α-lanthanum metaborate, free carriers (electrons) by r2SCAN + SOC (remark: The electrons are so heavy that they may hop rather than move in bands, which the calculation assumes) -> (S²σ/τ)_max at T = 300 K 1.4 ×10¹⁰ W/(m K² s), (S²σ/τ)_max at T = 600 K 1.1 ×10¹⁰ W/(m K² s), (S²σ/τ)_max at T = 900 K 0.87 ×10¹⁰ W/(m K² s)
La3Ag3Al8 (Immm) by r2SCAN meta-GGA -> plasma energy 2.18 eV, Fermi velocity vF (rms) 4.10 ×10⁵ m/s, ρ0λ product 46.0 ×10⁻¹⁶ Ω m², lowest Drude plasma frequency 1.92 eV, largest intraband plasma frequency 2.36 eV, resistivity scaling figure of merit ρλ for the best axis 42.2 ×10⁻¹⁶ Ω m²
Cu2Ge (P-62m) by GGA-PBEsol -> D(E) averaged from about 0.2 eV below to about 0.2 eV above EF 0.288 states/eV per atom, E − E(Fm-3m) 5.78 meV/atom
Sr3Ga2P4 (C2/c) by HSE06 hybrid DFT -> calculated energy gap 1.77 eV
LiMgPdSn-type AlNiCoMn by r2SCAN meta-GGA -> B0 182 GPa
amorphous Ni0.63Si0.2B0.17 by r2SCAN meta-GGA (remark: a learned potential made the glass) -> density 7.35 g/cc
RbTlSiS3 (C2/m) by r2SCAN+rVV10 -> rms vibrational amplitude of Rb in the a direction at 298 K 0.176 angstrom, root-mean-square displacement of rubidium atoms along b at 298 K 0.168 angstrom, u_rms,∥c(Rb, 298 K) 0.162 angstrom, rms vibrational amplitude of Tl in the a direction at 298 K 0.169 angstrom, root-mean-square displacement of thallium atoms along b at 298 K 0.195 angstrom, u_rms,∥c(Tl, 298 K) 0.160 angstrom
VKAsI6 (P312) by r2SCAN+U+rVV10 -> V-site μ_spin magnitude (incl. SOC) 2.66 Bohr magnetons
PdRu2Y3 (P4/mmm) by r2SCAN meta-GGA -> unscreened free-electron (Drude) plasma energy 4.62 eV, minimum Drude plasma frequency over polarization directions 4.28 eV, lowest-energy plasmon 11.41 eV, LSPR quality factor −ε′/ε″ (λ = 633 nm) 0.27, percentage of solar radiation absorbed by an opaque slab 41 %, daylight transmittance of a 10 nm film 36 %
I41/amd TaBO4(100) on I-42d CuInS2(101) by r2SCAN+rVV10 with HSE06 band edges -> valence-band offset (film minus the substrate) -3.03 eV, conduction-band offset (film minus the substrate) 1.07 eV
CuNaAsO4 (P21/c) by r2SCAN+U -> ⟨q_Bader⟩(Na) 0.89 e, ⟨q_Bader⟩(Cu) 1.29 e, ⟨q_Bader⟩(As) 2.83 e, ⟨q_Bader⟩(O) -1.25 e
Au3Cu4YO12 (Im-3) by r2SCAN meta-GGA -> net spin moment 0.00 μB per atom
UGeO4 (I41/amd) by GGA-PBEsol -> density 7.707 g/cc, nearest-neighbor distance averaged over all atoms 1.849 angstrom, unit-cell parameter a 7.036 angstrom, c 6.522 angstrom, avg. NN distance at the Ge site (4 neighbors) 1.767 angstrom
HfCa2GeO6 (Cmc21) by HSE06 hybrid DFT -> calculated energy gap 5.35 eV
Al4Zn2Ir (Cmcm) by r2SCAN meta-GGA -> net spin moment 0.00 μB per atom
IrNi3 (I4/mmm) by r2SCAN meta-GGA -> ε″ (interband, 0.5 eV) 95, ε″ (interband, 0.75 eV) 74, ε″ (interband, 1 eV) 67, ε″ (interband, 1.25 eV) 51, ε″ (interband, 1.5 eV) 39, ε″ (interband, 2 eV) 29